First-principles data

We ran r²SCAN on LaSc2RhZn2 (I4mm) (remark: doubtful: the cell and its end members may not have kept one structure) and found that its Sc$_{3}$RhZn$_{2}$–La$_{3}$RhZn$_{2}$ mixing energy (P4/mmm endmembers as reference) is 63.88 meV/atom.